Q: What does HSE06 give for ZnSr2H6 [P-3m1]?
A: The calculated smallest direct gap is 2.62 eV and the calculated band gap with SOC is 2.05 eV.

Q: What does HSE06 with spin–orbit coupling give for p-type transport in hafnium tungstate [P-3m1]?
A: The Seebeck coefficient S at T = 600 K and doping concentration 1e+18 cm⁻³ is 844 μV/K, the Seebeck coefficient S at T = 600 K and doping concentration 1e+19 cm⁻³ is 646 μV/K, the Seebeck coefficient S at T = 600 K and doping concentration 1e+20 cm⁻³ is 447 μV/K and the Seebeck coefficient S at T = 600 K and doping concentration 1e+21 cm⁻³ is 250 μV/K.